## Na2CrVSe4 (P2/m)
r2SCAN+SOC results
spin magnetisation: 0.35 T